| compound | symmetry | method | remark | result |
|---|---|---|---|---|
| Heusler Ni2VSn | No. 225 | PBEsol | in its own antiferromagnetic order | magnetic moment 0.00 μB/formula unit |
| La-Fe-Pt-Sn compound LaFePtSn2 | No. 119 | PBE | another spin order may be lower | magnetic moment per formula unit 2.59 μB |
| TiMnB3 | Cmcm | r2SCAN | - | net magnetisation 0.00 μB per formula unit |
| MgZnSi2As4 | I-4 | HSE06 | - | total magnetic moment per formula unit 0.00 μB |
| FeVAsO6 | No. 102 | r2SCAN+U | - | net moment per formula unit 0.00 μB |
| Ba3Ho4O9 | R32 | r2SCAN | 4f moments left out | net magnetic moment 0.00 μB/formula unit |
| half-Heusler lithium magnesium nitride | - | rev-vdW-DF2 | - | total magnetic moment per formula unit 0.00 μ_B |
| disodium ditungstate (Na2W2O7) | No. 36 | r2SCAN+rVV10 | - | magnetic moment 0.00 μB/formula unit |
| Ta5Si4 (tantalum silicide) | No. 62 | r2SCAN | - | net magnetisation 0.00 μB per formula unit |
| Sr6FeCoC8 | P-1 | BEEF-vdW | another spin order may be lower | total magnetic moment 0.79 μB per formula unit |
| BeAl2O4 | Pnma | r2SCAN | - | total spin moment per formula unit 0.00 μB |
| PdSn4 | Ccce | r2SCAN | - | magnetic moment 0.00 μB per formula unit |
| YFeIn5 | P4/mmm | r2SCAN | not the ground state | total spin moment per formula unit 2.02 μB |
| Nb-Co-Al compound Nb4CoAl | No. 124 | r2SCAN | - | total spin moment 0.00 μB/formula unit |
| Fe-Co-Al compound FeCo5Al4 | No. 123 | PBEsol+SOC | - | magnetic moment 5.19 μB/formula unit |
| Sr-Pt compound SrPt | No. 63 | r2SCAN+rVV10 | - | magnetic moment 0.00 μB/formula unit |
| EuB2H6 | No. 12 | r2SCAN | - | total spin moment per formula unit 7.00 μB |
| HgGaAlSiAs4 | No. 113 | r2SCAN+rVV10 | - | total spin moment 0.00 μB per formula unit |
| iron monoantimonide (FeSb) | No. 194 | LDA | other calculations of this phase find no net moment | net magnetic moment 1.35 μB/formula unit |
| Rh-Ni-Pt compound Rh4NiPt5 | No. 156 | r2SCAN | another spin order may be lower | magnetic moment per formula unit 8.37 μB |
| Ca2Lu2O5 (calcium lutetium oxide) | No. 160 | r2SCAN | - | net moment per formula unit 0.00 μB |
| Li-Rh-Al compound LiRhAl2 | No. 225 | r2SCAN | - | magnetic moment per formula unit 0.00 μB |
| CoSn-type NiIn | - | r2SCAN | - | total magnetic moment per formula unit 0.00 μB |
| Li-Pt-Pb compound Li2PtPb | No. 216 | r2SCAN | - | net magnetic moment 0.00 μB per formula unit |